| Crystal | Symmetry | Method | Result |
|---|---|---|---|
| Zr2Hf5N2 | C2/m | r²SCAN | Hf 5d contribution to N(EF) in states per eV per Hf atom 0.89; Zr 4d contribution to N(EF) in states per eV per Zr atom 1.04; N 2p contribution to N(EF) in states per eV per N atom 0.099 |
| Ti5RhPt4 | P4/mmm | r²SCAN | Ti 3d contribution to N(EF) in states per eV per Ti atom 0.94; Rh 4d contribution to N(EF) in states per eV per Rh atom 0.27; Pt 5d contribution to N(EF) in states per eV per Pt atom 0.21 |
| SnCeNa2Cl8 | P2/m | r2SCAN+rVV10 | Ce 5d contribution to N(EF) in states per eV per Ce atom 0.087; Ce 4f contribution to N(EF) in states per eV per Ce atom 4.72; Sn 5s contribution to N(EF) in states per eV per Sn atom 0.93; Sn 5p contribution to N(EF) in states per eV per Sn atom 0.004; Cl 3p contribution to N(EF) in states per eV per Cl atom 0.16 |
| Rh2MgP | Cmcm | r²SCAN | Rh 4d contribution to N(EF) in states per eV per Rh atom 0.46; P 3p contribution to N(EF) in states per eV per P atom 0.27 |
| YBaK2F8 | I-4m2 | r²SCAN | Ba 5d contribution to N(EF) in states per eV per Ba atom 0.022; Y 4d contribution to N(EF) in states per eV per Y atom 0.003; F 2p contribution to N(EF) in states per eV per F atom 0.98 |
| PdSmSb2 | P4/nmm | r²SCAN | Sm 5d contribution to N(EF) in states per eV per Sm atom 0.65; Pd 4d contribution to N(EF) in states per eV per Pd atom 0.48; Sb 5s contribution to N(EF) in states per eV per Sb atom 0.031; Sb 5p contribution to N(EF) in states per eV per Sb atom 0.53 |
| Nb3Si2 | P4/mbm | r²SCAN | Nb 4d contribution to N(EF) in states per eV per Nb atom 0.96; Si 3p contribution to N(EF) in states per eV per Si atom 0.12 |
| FeBiOTe2 | P1 | r²SCAN | Bi 6s contribution to N(EF) in states per eV per Bi atom 0.006; Bi 6p contribution to N(EF) in states per eV per Bi atom 0.053; Fe 3d contribution to N(EF) in states per eV per Fe atom 0.90; O 2p contribution to N(EF) in states per eV per O atom 0.033; Te 5s contribution to N(EF) in states per eV per Te atom 0.009; Te 5p contribution to N(EF) in states per eV per Te atom 0.21 |
| Ga2Ag4Mg3 | C2/m | r²SCAN | Ag 4d contribution to N(EF) in states per eV per Ag atom 0.044; Ga 4s contribution to N(EF) in states per eV per Ga atom 0.084; Ga 4p contribution to N(EF) in states per eV per Ga atom 0.51 |
| Pt8RuV2 | C2/m | r²SCAN | V 3d contribution to N(EF) in states per eV per V atom 1.29; Ru 4d contribution to N(EF) in states per eV per Ru atom 1.64; Pt 5d contribution to N(EF) in states per eV per Pt atom 0.57 |
| Fe2SrB6 | Immm | r²SCAN | Sr 4d contribution to N(EF) in states per eV per Sr atom 0.13; Fe 3d contribution to N(EF) in states per eV per Fe atom 0.54; B 2p contribution to N(EF) in states per eV per B atom 0.11 |
| TaY4N5 | I4 | r²SCAN | Y 4d contribution to N(EF) in states per eV per Y atom 0.31; Ta 5d contribution to N(EF) in states per eV per Ta atom 0.52; N 2p contribution to N(EF) in states per eV per N atom 0.076 |
| Cu4Ba3As4 | C2/m | r²SCAN | Ba 5d contribution to N(EF) in states per eV per Ba atom 0.26; Cu 3d contribution to N(EF) in states per eV per Cu atom 0.062; As 4s contribution to N(EF) in states per eV per As atom 0.007; As 4p contribution to N(EF) in states per eV per As atom 0.11 |
| CoTiP | Pnma | r²SCAN | Ti 3d contribution to N(EF) in states per eV per Ti atom 0.20; Co 3d contribution to N(EF) in states per eV per Co atom 0.27; P 3p contribution to N(EF) in states per eV per P atom 0.028 |
| Sc4Ga2O | P21/m | r²SCAN | Sc 3d contribution to N(EF) in states per eV per Sc atom 0.38; Ga 4s contribution to N(EF) in states per eV per Ga atom 0.008; Ga 4p contribution to N(EF) in states per eV per Ga atom 0.19; O 2p contribution to N(EF) in states per eV per O atom 0.020 |
| Pd5Y3 | Cmcm | r²SCAN | Y 4d contribution to N(EF) in states per eV per Y atom 0.46; Pd 4d contribution to N(EF) in states per eV per Pd atom 0.10 |
| MoNi3P2 | Pmc21 | r²SCAN | Mo 4d contribution to N(EF) in states per eV per Mo atom 0.97; Ni 3d contribution to N(EF) in states per eV per Ni atom 0.33; P 3p contribution to N(EF) in states per eV per P atom 0.13 |
| Ga4AgY5 | P4/mmm | r²SCAN | Y 4d contribution to N(EF) in states per eV per Y atom 0.71; Ag 4d contribution to N(EF) in states per eV per Ag atom 0.12; Ga 4s contribution to N(EF) in states per eV per Ga atom 0.038; Ga 4p contribution to N(EF) in states per eV per Ga atom 0.24 |
| Sc3Pd2Ga | P4/mmm | r²SCAN | Sc 3d contribution to N(EF) in states per eV per Sc atom 0.73; Pd 4d contribution to N(EF) in states per eV per Pd atom 0.25; Ga 4s contribution to N(EF) in states per eV per Ga atom 0.031; Ga 4p contribution to N(EF) in states per eV per Ga atom 0.38 |
| YLaCa2 | P4mm | r²SCAN | Ca 3d contribution to N(EF) in states per eV per Ca atom 0.34; La 5d contribution to N(EF) in states per eV per La atom 0.87; La 4f contribution to N(EF) in states per eV per La atom 0.057; Y 4d contribution to N(EF) in states per eV per Y atom 0.49 |
| RuLa2Se | P4mm | r2SCAN+rVV10 | La 5d contribution to N(EF) in states per eV per La atom 0.19; La 4f contribution to N(EF) in states per eV per La atom 0.028; Ru 4d contribution to N(EF) in states per eV per Ru atom 0.15; Se 4p contribution to N(EF) in states per eV per Se atom 0.009 |
| Sn5AuSe4 | I4/mmm | r2SCAN+rVV10 | Au 5d contribution to N(EF) in states per eV per Au atom 0.063; Sn 5s contribution to N(EF) in states per eV per Sn atom 0.041; Sn 5p contribution to N(EF) in states per eV per Sn atom 0.27; Se 4p contribution to N(EF) in states per eV per Se atom 0.077 |
| YCoSi3 | I4mm | r²SCAN | Y 4d contribution to N(EF) in states per eV per Y atom 0.21; Co 3d contribution to N(EF) in states per eV per Co atom 0.40; Si 3p contribution to N(EF) in states per eV per Si atom 0.19 |
| Pt2Sr3Sb4 | C2/m | r2SCAN+rVV10 | Sr 4d contribution to N(EF) in states per eV per Sr atom 0.24; Pt 5d contribution to N(EF) in states per eV per Pt atom 0.28; Sb 5s contribution to N(EF) in states per eV per Sb atom 0.025; Sb 5p contribution to N(EF) in states per eV per Sb atom 0.40 |
| Al4AgPd3Sr2 | P-4m2 | r²SCAN | Sr 4d contribution to N(EF) in states per eV per Sr atom 0.58; Pd 4d contribution to N(EF) in states per eV per Pd atom 0.21; Ag 4d contribution to N(EF) in states per eV per Ag atom 0.070; Al 3p contribution to N(EF) in states per eV per Al atom 0.65 |
| CoAuSnSe3 | Cmcm | r²SCAN | Co 3d contribution to N(EF) in states per eV per Co atom 0.48; Au 5d contribution to N(EF) in states per eV per Au atom 0.16; Sn 5s contribution to N(EF) in states per eV per Sn atom 0.13; Sn 5p contribution to N(EF) in states per eV per Sn atom 0.10; Se 4p contribution to N(EF) in states per eV per Se atom 0.24 |
| RhIrZnSi | F-43m | r²SCAN | Rh 4d contribution to N(EF) in states per eV per Rh atom 0.65; Ir 5d contribution to N(EF) in states per eV per Ir atom 0.47; Zn 3d contribution to N(EF) in states per eV per Zn atom 0.006; Si 3p contribution to N(EF) in states per eV per Si atom 0.22 |
| Fe2LaB2 | I4/mmm | r²SCAN | La 5d contribution to N(EF) in states per eV per La atom 0.45; La 4f contribution to N(EF) in states per eV per La atom 0.047; Fe 3d contribution to N(EF) in states per eV per Fe atom 0.77; B 2p contribution to N(EF) in states per eV per B atom 0.070 |
| PtLaSr2O6 | Fm-3m | r²SCAN | Sr 4d contribution to N(EF) in states per eV per Sr atom 0.077; La 5d contribution to N(EF) in states per eV per La atom 0.030; La 4f contribution to N(EF) in states per eV per La atom 0.043; Pt 5d contribution to N(EF) in states per eV per Pt atom 1.62; O 2p contribution to N(EF) in states per eV per O atom 0.34 |
| Pt2NiMg4 | R-3m | r²SCAN | Ni 3d contribution to N(EF) in states per eV per Ni atom 0.58; Pt 5d contribution to N(EF) in states per eV per Pt atom 0.12 |
| Al2Rh2Sr | P4/nmm | r²SCAN | Sr 4d contribution to N(EF) in states per eV per Sr atom 0.29; Rh 4d contribution to N(EF) in states per eV per Rh atom 0.32; Al 3p contribution to N(EF) in states per eV per Al atom 0.42 |
| PuPa2Cs2Te6 | C2/m | r2SCAN+rVV10 | Pa 6d contribution to N(EF) in states per eV per Pa atom 0.27; Pa 5f contribution to N(EF) in states per eV per Pa atom 1.24; Pu 6d contribution to N(EF) in states per eV per Pu atom 0.15; Pu 5f contribution to N(EF) in states per eV per Pu atom 2.36; Te 5s contribution to N(EF) in states per eV per Te atom 0.002; Te 5p contribution to N(EF) in states per eV per Te atom 0.021 |